DFT-PBE run on 2H delafossite copper aluminum oxide finished: cell volume V (Z = 2) = 82.07 Å³, volume per atom = 10.26 Å³
DFT-PBEsol run on YOsBeH6 in F-43m, No. 216 finished: cell volume V = 318.2 Å³, number of formula units Z = 4, volume per atom = 8.840 Å³